Computed values

4H-silicon carbide (P6₃mc, no. 186), vanadium atom occupying a silicon lattice site neighboring a sulfur atom occupying a carbon lattice site | r²SCAN | transition level above valence band (+3/+2) 0.11 eV | transition level above valence band (+2/+1) 0.72 eV | transition level above valence band (+1/0) 2.44 eV